titanium tetrafluoride (C2/c, no. 15), at a temperature of 300 K by r²SCAN+rVV10 -> lattice thermal conductivity along the a axis 1.4 W m-1 K-1, LTC along the b-axis 1.1 W m-1 K-1, LTC along the c-axis 2.5 W m-1 K-1
ordered Sr₀.₇₅Ca₀.₂₅S (Cmmm, no. 65), at a temperature of 300 K by r²SCAN+rVV10 -> lattice thermal conductivity along the a axis 8.6 W m-1 K-1, LTC along the b-axis 7.8 W m-1 K-1, LTC along the c-axis 10 W m-1 K-1